Simulation summary

Calculations on LaCrTe₃ (lanthanum chromium telluride) [Pnma] with r2SCAN+rVV10 yield a C11 of 85.3 GPa, a C12 of 42.0 GPa, a C13 of 47.2 GPa, a C22 of 107 GPa, a C23 of 37.1 GPa and a C33 of 103 GPa. With r²SCAN, we obtain for Hf₅NbSi₄ (hafnium niobium silicide) [P4/m] a bulk modulus B0 of 159 GPa. Calculations on ZnMnSnO4 [P4122] with r2SCAN+U yield an average atomic basin volume of zinc from Bader analysis of 8.6 Å^3, an average atomic basin volume of manganese from Bader analysis of 9.4 Å^3, an average atomic basin volume of tin from Bader analysis of 13.3 Å^3 and an average atomic basin volume of oxygen from Bader analysis of 13.2 Å^3. With r²SCAN, we obtain for BaGaB₄O₈(OH)·H₂O [P1̄] a first-order pressure coefficient of the electronic gap of 69.4 meV/GPa, a calculated volume deformation potential of the band gap aV of -3.99 eV, a calculated V(∂Eg^dir/∂V) of -3.95 eV and an incompressibility K of 57.5 GPa. With r²SCAN, we obtain for intermetallic Ti₂IrPt [P4/mmm] an interband ε2 at 0.5 eV of 33, an interband ε2 at 0.75 eV of 16, an interband ε2 at 1 eV of 21, an interband ε2 at 1.25 eV of 17, an interband ε2 at 1.5 eV of 23 and an interband ε2 at 2 eV of 32. With r²SCAN, we obtain for Zr₁₆Cu₁₅N₁₆S₁₆ [R3m] a net spin moment of 0.00 μ_B/atom. With G0W0@HSE06, we obtain for TbInO3 [P63cm] (on the r2SCAN structure) (remark: 4f levels left out) a calculated bandgap energy of 4.37 eV. With r2SCAN+rVV10, we obtain for W₂MoSe₆ (tungsten molybdenum selenide) [P3m1] a crystallographic density Dx of 8.13 g/cm3. Calculations on Fe2NiB [I-4] with r²SCAN yield a site magnetic moment (max.) of 2.70 Bohr magnetons, a Js of 1.68 T, an absolute spin polarisation at the Fermi level of 53 % and a ferromagnetic stabilization energy relative to the lowest competing magnetic order of 78 meV per magnetic atom. With r²SCAN, we obtain for intermetallic SrCa₆Ag₂ [C2/m] a C46 of 1.5 GPa. With HSE06, we obtain for Agᵢ in amorphous O₀.₄₅₄₅Si₀.₃₆₃₆N₀.₁₈₁₈ (remark: this method failed its lab check in oxides; a learned potential made the glass; HSE06 spreads holes too much in silica) a standard deviation of the (+1/0) charge transition level above the VBM across sites of 0.26 eV, a standard deviation of the (0/-1) charge transition level above the VBM across sites of 0.83 eV and a standard deviation of the (+1/-1) charge transition level above the VBM across sites of 0.48 eV. Calculations on Y₃SiS₂ [Immm] with r²SCAN yield an rms Fermi velocity of 7.39 10⁵ m/s, a ħω_p,a of 3.70 eV, an ωp (E ∥ b) of 4.46 eV and a plasma frequency ωp along c of 3.99 eV. With r2SCAN+D3(BJ), we obtain for C₁₂H₁₂Cl₄AuN₂ [P1̄] (at 1.5 GPa) an a of 6.470 Å, a b lattice parameter of 7.293 Å, a unit-cell parameter c of 8.050 Å, a crystallographic density Dx of 2.609 g/cm3, a ⟨dNN⟩ of 1.302 Å and a d_min(C–first shell) of 1.077 Å. With r²SCAN, we obtain for intermetallic MgPd₆Pt [P4/mmm] a g(EF) of 1.29 per eV per atom. Calculations on intermetallic Ca₂NiPt₃ [R3̄m] with HSE06 yield a single-crystal elastic constant C33 of 206.0 GPa, a single-crystal elastic constant C44 of 45.67 GPa, a Poisson's ratio from the Hill-averaged bulk and shear moduli of 0.310, a polycrystalline longitudinal sound velocity of 4.277 km s⁻¹, a transverse sound velocity vt of the polycrystalline aggregate of 2.245 km s⁻¹ and a Debye temperature from elastic constants of 286.4 K. Calculations on Rb₂H₂P₂O₆·2H₂O [P2₁/c] with r2SCAN shifted to the HSE06 gap yield a 589 nm refractive index for polarization 32° off the c-axis of 1.54, a refractive index for 589 nm light polarised parallel to the b-axis of 1.56 and a refractive index n at 41° from [100] (λ = 589 nm) of 1.56. With r2SCAN with HSE06 band edges, we obtain for Caᵢ in rock-salt calcium oxide (Δμ at the growth limit of lowest defect ΔHf) (remark: further charges may be stable) a defect formation energy at the valence band maximum (q = +1) of 4.05 eV and a defect formation energy at the valence band maximum (q = 0) of 9.32 eV. With r²SCAN, we obtain for intermetallic Pt₃Au₂ [R3̄m] (under +1.5% shear between [112̄0] and [0001]) (remark: without LO-TO splitting) a highest Γ-point phonon frequency of 167 cm⁻¹. Calculations on CuZnNiF₆ (copper zinc nickel fluoride) [P4₂nm] with HSE06 yield a calculated bandgap energy of 4.07 eV. Calculations on CuAl₅Te₈ (copper aluminum telluride) [C2] (calculated at 600 K) with r2SCAN+rVV10 yield a lattice component of thermal conductivity (κl) of 2.6 W m-1 K-1, a lattice thermal conductivity κ_pure of isotopically pure material of 2.6 W m-1 K-1, a κ_lat (grain size 100 nm) of 1.7 W m-1 K-1, a lattice thermal diffusivity of 1.9 mm²/s, a constant-volume heat capacity of 1.35 MJ/(m³ K) and a heat-capacity-weighted relative anharmonic linewidth (% of phonon frequency) of 2.3. With PBEsol, we obtain for intermetallic MgLi₅ [P6̄2m] a calculated bandgap energy of 0.00 eV. Calculations on intermetallic Ca₆Au₅Zn [Immm] with r²SCAN yield a N(EF) including spin-orbit coupling of 0.61 per eV per atom. Calculations on Bi₃In₃Se₇S [R3m] (biaxially strained by +2.25% in the (112̄0) plane) with PET-MAD-S 1.6 (machine-learned potential) yield a volume of 31.0 Å3/atom. With r2SCAN+rVV10, we obtain for silicon tetrafluoride [I4̄3m] a shear modulus of elasticity of 6 GPa and a modulus of elasticity of 15 GPa. With r²SCAN, we obtain for intermetallic EuSn(110) surface [Cmcm] (outermost layer Eu, subsurface Sn) an E_surf of 0.88 J/m2. With r²SCAN, we obtain for intermetallic Co₆GaAl₅(021) surface [Cmmm] (outermost layer Co, subsurface Ga and, on the other side, outermost layer Al, subsurface Co, Al, Co, Al, Co, Al, Co and Al) an average surface energy of 2.62 J/m2 and an average isotropic surface stress (positive = tensile) of 1.7 N/m. Calculations on C2/m TaSb2(20-1) on I41/amd ZrSiO4(110) with r2SCAN+rVV10 (remark: this method failed a lab check: work of separation) yield a work of separation (WoS) of 0.33 J/m2. With r²SCAN, we obtain for intermetallic Ba₇Sr₄Ca [C2/m] a volume scaling exponent of the magnetic moment of 0.05 and an incompressibility K of 9.8 GPa. Calculations on Li_{Zn} in ZrCuSiAs-type ZnLaAsO [P4/nmm] with r2SCAN with HSE06 band edges yield a (0/-) CTL above the VBM of 0.01 eV and a (0/-) CTL below the CBM of 1.29 eV. Calculations on MgZn3Se4 [P-43m] with r²SCAN (remark: signs depend on the cell's orientation) yield a Pockels coefficient r41 of -1.96 pm/V. Calculations on intermetallic PtCoNi [P3m1] with v2-sregTM yield a net spin moment of 0.94 μ_B/atom. Calculations on Cs₂AgSnBr₅ (cesium silver tin bromide) [Cmc2₁] with r2SCAN+rVV10 yield an average atomic basin volume of cesium from Bader analysis of 37.8 Å^3, an average atomic basin volume of silver from Bader analysis of 25.2 Å^3, an average atomic basin volume of tin from Bader analysis of 23.9 Å^3 and an average atomic basin volume of bromine from Bader analysis of 40.0 Å^3.